Calculated properties

Task: estimate the rVV10 result for ZrVSe₂Te₂ (space group P2/m, monoclinic) (lattice fixed to that of ZrHfSe₂Te₂).
Answer: lowest ω_opt(Γ) (< 0 if imaginary) 67.96 1/cm

Q: What does optB88-vdW give for La₂Ir₃CuGa₄ (space group P4̄m2, tetragonal) ((110)-plane biaxial strain: +1%)?
A: The mean density of states in a window of roughly ±0.2 eV centred on E_F is 0.714 states/eV per atom.

Task: estimate the r2SCAN with HSE06 band edges result for Nd on Li's site in Li2GeO3 (space group Cmc21) (remark: further charges may be stable; 4f levels left out).
Answer: (0/2+) transition level above the valence band 3.86 eV and (0/2+) transition level below the conduction band 1.81 eV

Q: What does DFT (r2SCAN) give for MgHfZnGa (space group Pmmm)?
A: The ρλ along the worst axis is 19.6 ×10⁻¹⁶ Ω m².

Q: What does r2SCAN+rVV10 give for the (0001) surface of La2Ga2Te (space group R-3m) (ending in half a plane of Te over La)?
A: The scalar surface stress ½ Tr f (positive if tensile) is 0.3 N/m.

Task: estimate the r2SCAN with HSE06 band edges result for an oxygen interstitial (Oᵢ) in Ca₂Ge₇O₁₆ (space group P4̄b2, tetragonal).
Answer: 0–0 transition energy for hole capture starting from charge state -2 2.65 eV

Q: What does DFT (r2SCAN) give for the (110) surface of B19 TiPt (space group Pmma) (8.2 Å film)?
A: The E_vac − E_F is 4.30 eV.

Task: estimate the DFT (r2SCAN) result for Sn₂GeAs₂ (space group R3̄m, rhombohedral).
Answer: current spin polarization P (majority minus minority) 0.00 %, smallest principal plasma frequency 4.92 eV, maximum plasma frequency over all directions 5.93 eV, bulk resistivity times mean free path, ρ_0λ 18.3 10⁻¹⁶ Ω m², ρ × λ (best axis) 15.0 10⁻¹⁶ Ω m² and worst-axis ρλ product 20.6 10⁻¹⁶ Ω m²

Task: estimate the PET-OMat-S (machine-learned potential) result for NiAu₂In₄ (space group R3̄m, rhombohedral).
Answer: cell volume per atom 22.3 Å³ per atom

Q: What does DFT (r2SCAN) give for ZrCuAg (space group P6̄m2, hexagonal)?
A: The plasma energy is 4.95 eV, the rms band velocity at the Fermi level is 5.02 ×10⁵ m/s, the ρ_0λ product is 10.8 ×10⁻¹⁶ Ω m², the plasma frequency along the direction where it is lowest is 4.57 eV, the Drude plasma energy (maximum over directions) is 5.63 eV and the electrical resistivity times electron mean free path (ρ·λ) for transport along the best axis is 8.63 ×10⁻¹⁶ Ω m².

Task: estimate the r2SCAN with HSE06 band edges result for a missing oxygen atom (v(O)) in BiSnSbO₆ (space group P312, trigonal) (growth conditions most conducive to defect formation) (remark: further charges may be stable).
Answer: formation energy with the Fermi level at midgap 1.51 eV

Q: What does hybrid DFT (HSE06) give for CuAlS₂ (space group P6₃/mmc, hexagonal) (-1.2% uniaxial deformation along [112̄0])?
A: The computed energy gap is 2.37 eV.
In experiments on unstrained CuAlS2 (chalcopyrite, I-42d), the band gap is 3.49 eV (300 K, direct, electroreflectance).

Task: estimate the r2SCAN+rVV10 result for a Pt(100) (Fm3̄m)/KZnF₃(100) (Pm3̄m) stack.
Answer: minimum distance across the interface d_min 2.58 Å and interface dipole 0.103 eV

Task: estimate the DFT (r2SCAN) result for Li₂BaCaP₂ (space group P3̄m1, trigonal) (remark: without LO-TO splitting).
Answer: highest Γ-point phonon frequency 409 1/cm

Q: What does r2SCAN+rVV10 give for Rb4VSe4 (space group P42/nmc)?
A: The Curie transition temperature is 2.8 K, the mean-field ordering temperature is 3.7 K, the Weiss temperature θ_W is 3.7 K, the magnon band width is 3.8 meV, the spin wave stiffness D is 18 meV Å² and the exchange stiffness constant is 0.02 pJ/m.

Q: What does DFT (r2SCAN) give for NbIr₅Ga₄ (space group P4/mmm, tetragonal)?
A: The G-modulus is 96.8 GPa, the E-modulus is 258 GPa, the Poisson's ratio σ is 0.33, the D_calc is 15.6 g/cm³, the B is 256 GPa and the universal elastic anisotropy index is 0.35.

Task: estimate the r2SCAN+rVV10 result for K₂LiLuSb₂ (space group Ibam, orthorhombic).
Answer: mean K Bader volume 25.0 Å³, mean Li Bader volume 4.4 Å³, mean Lu Bader volume 18.8 Å³ and mean Sb Bader volume 63.4 Å³

Task: estimate the r2SCAN + SOC result for holes in SrAu2O4 (space group I41/a).
Answer: thermopower S with 1e+18 carriers/cm³ at room temperature 679 uV/K, thermopower S with 1e+19 carriers/cm³ at room temperature 483 uV/K, thermopower S with 1e+20 carriers/cm³ at room temperature 298 uV/K and thermopower S with 1e+21 carriers/cm³ at room temperature 166 uV/K

Task: estimate the DFT-PBEsol result for Cs₂CaMgSb₂ (space group P4̄m2, tetragonal).
Answer: m_e* 0.19 m_e

Task: estimate the DFT (r2SCAN) result for a random solid solution of HfₓZr₁₋ₓSiO₄ (x = 0.375) (space group I4₁/amd, tetragonal).
Answer: enthalpy of mixing 0.2 meV/atom, solid-solution interaction parameter W 0.005 eV per shared site, D_calc 5.49 g/cm³ and excess volume relative to Vegard's law 0.0 %

Task: estimate the DFT (r2SCAN) result for Cs₂TeO₃ (space group P3̄m1, trigonal).
Answer: ΔE_f -1.61 eV/atom

Q: What does r2SCAN+rVV10 give for TiAl(101)/NaCl(001) (remark: this method failed a lab check: a work of adhesion's change between two substrates)?
A: The separation work is 0.36 J m⁻², the adhesion energy W_ad (capped at twice the metal's surface energy) is 0.36 J m⁻² and the contact angle (CA) is 146 °.

Q: What does r2SCAN+U+rVV10 give for Li₂WBr₆ (space group R3̄, rhombohedral)?
A: The m_e* is 1.80 m_e.

Q: What does r2SCAN+D3(BJ) give for TlSeS (space group P2₁/c, monoclinic) (P = 3 GPa)?
A: The computed energy gap is 0.42 eV.